DFT results

- Ra2HfO4 (P21/c): HSE06 unit cell volume (28 atoms) 577.9 Å³
- NiPt (No. 187): r2SCAN unit cell volume 26.71 Å³, number of atoms in the cell 2, volume per atom 13.35 Å³
- In2MgSr (No. 225): r2SCAN unit cell volume (16 atoms) 441.4 Å³
- AsCdNTh (No. 129): HSE06 unit cell volume 163.4 Å³, number of atoms in the cell 8, volume per atom 20.42 Å³
- Be3MoN4 (No. 215): r2SCAN unit cell volume (Z = 1) 70.80 Å³
- MgO6Sn3Zn2 (No. 42): r2SCAN unit cell volume (48 atoms) 777.0 Å³
- CdCoF4 (No. 123): LDA unit cell volume 65.72 Å³, number of atoms in the cell 6
- S2Ta3 (No. 139): r²SCAN+D3(BJ) (remark: doubtful: two programs disagree under rVV10) unit cell volume (10 atoms) 170.3 Å³
- β-H7LaNi5: r2SCAN unit cell volume (26 atoms) 211.9 Å³
- Ba2Zn3 (No. 166): PBEsol unit cell volume (hexagonal axes) 472.2 Å³, number of formula units Z 3, volume per atom 31.48 Å³
- Ti4Mo2HgSb (Pmmm): r2SCAN unit cell volume 136.2 Å³, number of formula units Z 1, volume per atom 17.02 Å³
- Ni4TaZn (No. 216): PBEsol unit cell volume (Z = 4) 285.5 Å³
- MoN6Ti5 (No. 12): PET-MAD-S 1.6 (machine-learned potential) unit cell volume 229.9 Å³, number of atoms in the cell 24
- Sc3IrB7 (Cmcm): r2SCAN unit cell volume 448.4 Å³, number of atoms in the cell 44
- LiSrAlF6 (lithium strontium hexafluoroaluminate) (No. 163): PBE unit cell volume (Z = 2) 238.5 Å³
- Hf3Se (No. 63): r2SCAN unit cell volume 319.8 Å³, number of atoms in the cell 16, volume per atom 19.99 Å³